Simulation summary

KCu2H3P2O8F2 (space group C2/m) | r2SCAN+U | average Bader charge of K 0.90 e | average Bader charge of Cu 1.34 e | average Bader charge of H 0.63 e | average Bader charge of P 3.87 e | average Bader charge of O -1.44 e | average Bader charge of F -0.85 e
RuRhSb6 (space group C2/m, no. 12) | r2SCAN+rVV10 | average Bader charge of Ru -0.51 e | average Bader charge of Rh -0.62 e | average Bader charge of Sb 0.19 e
Ruddlesden-Popper Sr3Co2O7 | r2SCAN+U | average Bader charge of Sr 1.61 e | average Bader charge of Co 1.75 e | average Bader charge of O -1.19 e
CaSn4Te5 (space group Immm, no. 71) | r2SCAN+rVV10 | average Bader charge of Ca 1.45 e | average Bader charge of Sn 0.71 e | average Bader charge of Te -0.86 e
Eu2RhPdGa4 (space group Amm2, no. 38) | r2SCAN meta-GGA | average Bader charge of Eu 1.30 e | average Bader charge of Rh -1.17 e | average Bader charge of Pd -1.09 e | average Bader charge of Ga -0.08 e
CaGaSb (space group Cmcm, no. 63) | r2SCAN+rVV10 | average Bader charge of Ca 1.40 e | average Bader charge of Ga -0.02 e | average Bader charge of Sb -1.38 e
LaIrSe3 (space group Pnma, no. 62) | r2SCAN meta-GGA | average Bader charge of La 1.82 e | average Bader charge of Ir 0.22 e | average Bader charge of Se -0.68 e
Y2Ag2Zn3 (space group C2/m, no. 12) | r2SCAN meta-GGA | average Bader charge of Y 1.62 e | average Bader charge of Ag -1.06 e | average Bader charge of Zn -0.37 e
SrGe(BO3)2 (space group R-3, no. 148) | r2SCAN meta-GGA | average Bader charge of Sr 1.69 e | average Bader charge of Ge 2.64 e | average Bader charge of B 2.42 e | average Bader charge of O -1.53 e
C6H10Br2N2 (space group P2_1/c, no. 14) | r2SCAN+rVV10 | average Bader charge of C 0.09 e | average Bader charge of H 0.33 e | average Bader charge of N -1.19 e | average Bader charge of Br -0.73 e
ZnVO(SeO3)2 (space group P21/c) | r2SCAN+U | average Bader charge of Zn 1.42 e | average Bader charge of V 2.18 e | average Bader charge of Se 2.11 e | average Bader charge of O -1.12 e
C7H5LaO7S (space group P-1, no. 2) | r2SCAN+rVV10 | average Bader charge of La 2.32 e | average Bader charge of H 0.31 e | average Bader charge of C 0.31 e | average Bader charge of O -1.34 e | average Bader charge of S 3.32 e
BiSn2Te4 (space group Fdd2) | r2SCAN+rVV10 | average Bader charge of Bi 0.78 e | average Bader charge of Sn 0.74 e | average Bader charge of Te -0.56 e
Rb3ReO5 (space group P3_121, no. 152) | r2SCAN meta-GGA | average Bader charge of Rb 0.87 e | average Bader charge of Re 2.98 e | average Bader charge of O -1.12 e
AgAlSe2 (space group P4_2/m, no. 84) | r2SCAN+rVV10 | average Bader charge of Ag 0.29 e | average Bader charge of Al 2.23 e | average Bader charge of Se -1.26 e
Sb2As (space group C2/m) | r2SCAN+rVV10 | average Bader charge of Sb 0.18 e | average Bader charge of As -0.37 e